DFT results

According to HSE06, substitutional zinc (ZnSi) in diamond cubic silicon (remark: at or just beyond a band edge in HSE06) has an E(+1/0) - E$_{VBM}$ of 0.01 eV and an E$_{CBM}$ - E(+1/0) of 1.14 eV.
According to r2SCAN, V$_6$SnP (#200) has a V$_{zz}$(V) of -0.83 ×10²¹ V/m², an asymmetry parameter of the electric field gradient at V of 0.92, a magnitude of C$_Q$(V) of 1.04 MHz, a highest nuclear quadrupole resonance frequency of vanadium of 0.203 MHz, a V$_{zz}$(Sn) of 0.00 ×10²¹ V/m² and a V$_{zz}$(P) of 0.00 ×10²¹ V/m².
According to r2SCAN, the (112) SrPd$_2$Zn$_2$ surface (#139) has a specific surface energy of 0.90 J/m².
According to HSE06 + SOC, holes in ThTa2O7 (C2/m) has a Seebeck coefficient S at T = 900 K and doping concentration 1e+18 cm⁻³ of 749 uV/K, a Seebeck coefficient S at T = 900 K and doping concentration 1e+19 cm⁻³ of 550 uV/K, a Seebeck coefficient S at T = 900 K and doping concentration 1e+20 cm⁻³ of 352 uV/K and a Seebeck coefficient S at T = 900 K and doping concentration 1e+21 cm⁻³ of 158 uV/K.
At the r2SCAN level, SrAlO(BO3) (Pccn) shows an elastic tensor component C$_{44}$ of 14.5 GPa, an elastic tensor component C$_{55}$ of 38.5 GPa and an elastic tensor component C$_{66}$ of 23.0 GPa.
At the r2SCAN level, the Y 3d core level of Y$_5$Mo$_2$O$_{12}$ (#12) (reference: yttrium, in space group 194) shows a core-level binding energy referenced to the VBM of 156.94 eV, a shift in binding energy of 1.14 eV, an initial-state core-level shift of -1.13 eV and a screening contribution to the core-level shift of 2.28 eV.
According to r2SCAN, ScPtBi (#216) (at 300 K) has a size of cubic forces relative to harmonic forces in per cent for classical thermal motion of 17, a percent of heat-carrying phonon scattering due to four-phonon processes of 8 and a tunnelling contribution as a percentage of thermal conductivity of 0.00.
According to r2SCAN, the 193Ir Mössbauer spectrum of Ca2MnIr2 (Immm) has an Ir isomer shift relative to Ir metal of 1.89 mm/s.
At the r2SCAN level, Ba$_3$GdIrO$_6$ (#167) shows an absolute value of the spin moment μ$_S$ at the Gd site (SOC included) of 6.82 μ_B.
According to r2SCAN, Nb2Cu2GeSi (P4mm) has a Ge 4p orbital occupancy per atom of 3.1, a normalized first moment of the occupied Ge 4p projected density of states about E$_F$ of -4.11 eV, a Si 3p orbital occupancy per atom of 3.1 and a normalized first moment of the occupied Si 3p projected density of states about E$_F$ of -4.21 eV.
At the HSE06 + SOC level, holes in CuHg$_2$InS$_4$ (#31) shows a Seebeck coefficient S at T = 600 K and doping concentration 1e+18 cm⁻³ of 663 uV/K, a Seebeck coefficient S at T = 600 K and doping concentration 1e+19 cm⁻³ of 469 uV/K, a Seebeck coefficient S at T = 600 K and doping concentration 1e+20 cm⁻³ of 276 uV/K and a Seebeck coefficient S at T = 600 K and doping concentration 1e+21 cm⁻³ of 111 uV/K.
At the PBEsol level, Ba$_3$La (#187) (on the lattice of Ba3Sr) shows a computed electronic band gap of 0.00 eV.